First-principles data

Calculations on the (110) surface plane of inverse trirutile V2WO6 (slab: large) with RPBE yield a DFT-RPBE H2O adsorption energy of -0.47 eV.